Computed values

formula & symmetry & theory & result \\
\hline
trigonal Cd3 S1 Se1 Te1 & P3m1, #156 & TPSS & conventional cell volume (6 atoms) 182.8 Å³; volume per atom 30.46 Å³ \\
monoclinic Ca2 Fe1 Nb1 O6 & P2$_1$/c, #14 & r2SCAN+U & cell volume (20 atoms) 235.0 Å³ \\
Y2Ti3B2 & Pmmn & r2SCAN & unit cell volume 242.1 Å³; number of formula units Z 2; volume per atom 17.29 Å³ \\
hexagonal Mn6 P4 Zn1 & P$\bar{6}$m2, #187 & r2SCAN & unit cell volume 147.5 Å³; number of atoms in the cell 11 \\